Computed values

HSE06 with spin–orbit coupling predicts that valence-band holes in r-BN has a peak relaxation-time-normalized power factor at 300 K of 40 ×10¹⁰ W/(m K² s), a peak relaxation-time-normalized power factor at 600 K of 81 ×10¹⁰ W/(m K² s) and a peak relaxation-time-normalized power factor at 900 K of 120 ×10¹⁰ W/(m K² s). r2SCAN with spin–orbit coupling predicts that valence-band holes in orthorhombic BaAsF (No. 63) (remark: The undoped crystal's own electrons and holes change the coefficient by 10 μV/K or more up to 10²⁰ per cm³ at 300 K, up to 10²¹ at 600 K and up to 10²¹ at 900 K, and the second set's often at heavier doping and lower temperature too. Those values, of which some even have their sign reversed, hang on the overlap, and on giving electrons and holes the same relaxation time. r2SCAN can close a real gap. HSE06 gives these bands no gap) has a peak relaxation-time-normalized power factor at 300 K of 0.67 ×10¹⁰ W/(m K² s), a peak relaxation-time-normalized power factor at 600 K of 0.0024 ×10¹⁰ W/(m K² s) and a peak relaxation-time-normalized power factor at 900 K of 0.011 ×10¹⁰ W/(m K² s). HSE06 with spin–orbit coupling gives valence-band holes in trigonal La6Al2SiS14 (No. 143) a peak relaxation-time-normalized power factor at 300 K of 5.1 ×10¹⁰ W/(m K² s), a peak relaxation-time-normalized power factor at 600 K of 12 ×10¹⁰ W/(m K² s) and a peak relaxation-time-normalized power factor at 900 K of 16 ×10¹⁰ W/(m K² s). r2SCAN with spin–orbit coupling gives holes in K2SO4 (Pnma) (remark: The holes are so heavy that they may hop rather than move in bands, which the calculation assumes) a peak relaxation-time-normalized power factor at 300 K of 7.8 ×10¹⁰ W/(m K² s), a peak relaxation-time-normalized power factor at 600 K of 9.9 ×10¹⁰ W/(m K² s) and a peak relaxation-time-normalized power factor at 900 K of 8.9 ×10¹⁰ W/(m K² s). HSE06 with spin–orbit coupling gives n-type carriers in cubic ordered GaSb0.125As0.875 (No. 216) a largest ratio of power factor to scattering time at 300 K with a thermopower of at least 100 μV/K in magnitude of 0.95 ×10¹⁰ W/(m K² s) and a largest ratio of power factor to scattering time at 600 K with a thermopower of at least 100 μV/K in magnitude of 2.6 ×10¹⁰ W/(m K² s). HSE06 with spin–orbit coupling gives n-type carriers in tetragonal ordered Mg0.2Hg0.8Se (No. 119) a peak relaxation-time-normalized power factor at 300 K of 0.77 ×10¹⁰ W/(m K² s), a peak relaxation-time-normalized power factor at 600 K of 2.2 ×10¹⁰ W/(m K² s) and a peak relaxation-time-normalized power factor at 900 K of 4.2 ×10¹⁰ W/(m K² s). HSE06 with spin–orbit coupling predicts that valence-band holes in rhombohedral GaGeS (No. 166) has a peak relaxation-time-normalized power factor at 300 K of 4.5 ×10¹⁰ W/(m K² s), a peak relaxation-time-normalized power factor at 600 K of 13 ×10¹⁰ W/(m K² s) and a peak relaxation-time-normalized power factor at 900 K of 23 ×10¹⁰ W/(m K² s). HSE06 with spin–orbit coupling predicts that valence-band holes in monoclinic Hg2Ge2AsP3 (No. 5) has a largest ratio of power factor to scattering time at 300 K with a thermopower of at least 100 μV/K in magnitude of 5.6 ×10¹⁰ W/(m K² s) and a largest ratio of power factor to scattering time at 600 K with a thermopower of at least 100 μV/K in magnitude of 26 ×10¹⁰ W/(m K² s). HSE06 with spin–orbit coupling gives valence-band holes in rhombohedral NaYS2 (No. 166) a largest ratio of power factor to scattering time at 300 K with a thermopower of at least 100 μV/K in magnitude of 15 ×10¹⁰ W/(m K² s). HSE06 with spin–orbit coupling gives valence-band holes in orthorhombic TlAgS (No. 62) a peak relaxation-time-normalized power factor at 300 K of 6.6 ×10¹⁰ W/(m K² s), a peak relaxation-time-normalized power factor at 600 K of 26 ×10¹⁰ W/(m K² s) and a peak relaxation-time-normalized power factor at 900 K of 51 ×10¹⁰ W/(m K² s). r2SCAN with spin–orbit coupling gives n-type carriers in cubic spinel ZnIn2O4 a peak relaxation-time-normalized power factor at 300 K of 1.9 ×10¹⁰ W/(m K² s), a peak relaxation-time-normalized power factor at 600 K of 5.3 ×10¹⁰ W/(m K² s) and a peak relaxation-time-normalized power factor at 900 K of 9.5 ×10¹⁰ W/(m K² s). r2SCAN with spin–orbit coupling predicts that electrons in SrCaS6 (C2) has a peak relaxation-time-normalized power factor at 300 K of 8.5 ×10¹⁰ W/(m K² s), a peak relaxation-time-normalized power factor at 600 K of 25 ×10¹⁰ W/(m K² s) and a peak relaxation-time-normalized power factor at 900 K of 37 ×10¹⁰ W/(m K² s). HSE06 with spin–orbit coupling predicts that valence-band holes in zavaritskite (BiOF) has a peak relaxation-time-normalized power factor at 300 K of 14 ×10¹⁰ W/(m K² s), a peak relaxation-time-normalized power factor at 600 K of 34 ×10¹⁰ W/(m K² s) and a peak relaxation-time-normalized power factor at 900 K of 49 ×10¹⁰ W/(m K² s). r2SCAN with spin–orbit coupling predicts that n-type carriers in orthorhombic Cs2ZrSe3 (No. 63) has a peak relaxation-time-normalized power factor at 300 K of 15 ×10¹⁰ W/(m K² s), a peak relaxation-time-normalized power factor at 600 K of 24 ×10¹⁰ W/(m K² s) and a peak relaxation-time-normalized power factor at 900 K of 28 ×10¹⁰ W/(m K² s). r2SCAN with spin–orbit coupling predicts that valence-band holes in monoclinic ScSbS3 (No. 11) (remark: The undoped crystal's own electrons and holes change the coefficient by 10 μV/K or more up to 10¹⁸ per cm³ at 900 K, and the second set's often at heavier doping and lower temperature too. Those values hang on the gap, and on giving electrons and holes the same relaxation time. r2SCAN usually makes a gap too narrow. HSE06 gives these bands a gap of 1.31 eV) has a peak relaxation-time-normalized power factor at 300 K of 3.8 ×10¹⁰ W/(m K² s), a peak relaxation-time-normalized power factor at 600 K of 9.5 ×10¹⁰ W/(m K² s) and a peak relaxation-time-normalized power factor at 900 K of 15 ×10¹⁰ W/(m K² s). r2SCAN with spin–orbit coupling gives n-type carriers in cubic ordered In0.25Al0.75Sb (No. 215) (remark: The undoped crystal's own electrons and holes change the coefficient by 10 μV/K or more up to 10¹⁸ per cm³ at 900 K, and the second set's often at heavier doping and lower temperature too. Those values hang on the gap, and on giving electrons and holes the same relaxation time. r2SCAN usually makes a gap too narrow. HSE06 gives these bands a gap of 1.27 eV) a largest ratio of power factor to scattering time at 300 K with a thermopower of at least 100 μV/K in magnitude of 3.2 ×10¹⁰ W/(m K² s).